With HISS, we obtain for TaWC2 (Imm2) a volume of the conventional unit cell (16 atoms) of 171.5 Å³. Calculations on CoCu11La12O36 (P-1) with HSE yield a cell volume V of 687.6 Å³, a number of formula units Z of 1 and a volume per atom of 11.46 Å³. Calculations on Ga2Ac2S (R-3m) with r2SCAN+rVV10 yield a volume of the conventional unit cell (hexagonal axes, 15 atoms) of 404.1 Å³ and a volume per atom of 26.94 Å³. Calculations on AlB2-type lutetium diboride with r²SCAN yield a conventional cell volume of 33.56 Å³, a number of formula units Z of 1 and a volume per atom of 11.19 Å³. Calculations on CuAu-ordered Ga2PAs with PBE+rVV10L yield a unit-cell volume of 87.79 Å³, a number of formula units Z of 1 and a volume per atom of 21.95 Å³. With DFT-LDA, we obtain for MoWTa2 (F-43m) a volume of the unit cell of 255.8 Å³ and a number of formula units Z of 4. Calculations on Pt2HfSr (Amm2) with DFT-LDA yield a unit cell volume of 166.3 Å³ and a number of formula units Z of 2. Calculations on Fe2Mg2Se5 (Pmmn) with r2SCAN+rVV10 yield a volume of the unit cell (Z = 6) of 1211 Å³. Calculations on ScAs3Se6 (R3m) with DFT-LDA yield a unit-cell volume (hexagonal axes) of 658.7 Å³ and a number of atoms in the cell of 30. With r2SCAN+rVV10, we obtain for CdSb4Se7 (C2/m) a conventional cell volume (Z = 2) of 651.8 Å³. Calculations on ZnLuSbO (P4/nmm) with MACE-MPA-0 (machine-learned potential) (remark: doubtful: it relaxed to a cell whose proportions differ from the given one's by over 8%) yield a unit cell volume (Z = 2) of 154.6 Å³ and a volume per atom of 19.32 Å³. Calculations on Ir7Al (Fm-3m) with OFR2 yield a unit cell volume of 449.2 Å³, a number of atoms in the cell of 32 and a volume per atom of 14.04 Å³. Calculations on NbPt3 (Pmmn) with r²SCAN yield a cell volume of 125.1 Å³, a number of atoms in the cell of 8 and a volume per atom of 15.64 Å³. Calculations on Sn2CoZr4Hf2 (Amm2) with HISS yield a unit cell volume (18 atoms) of 376.6 Å³ and a volume per atom of 20.92 Å³. Calculations on CrCd2Ge2 (Imm2) with PET-OMat-S (machine-learned potential) yield a volume of the conventional unit cell (Z = 2) of 223.1 Å³. Calculations on AlAgTi (P63/mmc) with r²SCAN yield a unit cell volume (6 atoms) of 98.90 Å³.